Computed values

Crystal & Symmetry & Method & Conventional cell volume [Å³] & Number of atoms in the cell \\
\hline
Na2CaTaAs3 & Pnma & r2SCAN & 700.8 & 28 \\